Calculations on RuGe (No. 191) with PET-OMat-S (machine-learned potential) yield a compression modulus of 168 GPa.
Calculations on HgGaCl (P3m1) with rev-vdW-DF2 yield an atomic volume of 28 Å³/atom.
Calculations on Sc3Ru2Zn (P-3m1) with DFT (r2SCAN) yield a principal EFG component Vzz at the Zn site of -0.10 ×10²¹ V/m², an EFG asymmetry parameter η at the Zn site of 0.00, a magnitude of the Zn quadrupole coupling constant of 0.306 MHz and a frequency of the uppermost Zn NQR line of 0.092 MHz.
Calculations on electrons in HfP2 (No. 62) with HSE06 with spin–orbit coupling yield a Seebeck coefficient (1e+18 cm⁻³ doping, 600 K) of 2 uV/K, a Seebeck coefficient (1e+19 cm⁻³ doping, 600 K) of 2 uV/K, a Seebeck coefficient (1e+20 cm⁻³ doping, 600 K) of 0 uV/K and a Seebeck coefficient (1e+21 cm⁻³ doping, 600 K) of -18 uV/K.
With r2SCAN+U, we obtain for orthorhombic CaVO3 a centroid of the Ca-projected phonon DOS of 200 cm^-1, a centroid of the V-projected phonon DOS of 305 cm^-1 and a centroid of the O-projected phonon DOS of 412 cm^-1.
With r2SCAN+rVV10, we obtain for Ba2YSb2 (No. 72) a C11 of 37.3 GPa, a C12 of 30.7 GPa, a C13 of 27.7 GPa, a C22 of 55.0 GPa, a C23 of 14.1 GPa and a C33 of 64.3 GPa.
Calculations on PtAu2 (No. 164) with DFT (r2SCAN) yield an interband ε2 at 0.5 eV of 65, an interband ε2 at 0.75 eV of 37, an interband ε2 at 1 eV of 22, an interband ε2 at 1.25 eV of 20, an interband ε2 at 1.5 eV of 21 and an interband ε2 at 2 eV of 15.
With DFT-PBEsol, we obtain for AgNi5 (No. 65) a DOS within ~0.4 eV of EF of 1.532 states/eV per atom, a spin polarization near the Fermi level of -58.72 %, a maximum zone-centre vibrational frequency of the computational cell of 293.5 cm^-1 and a largest on-site spin moment of 0.587 μ_B.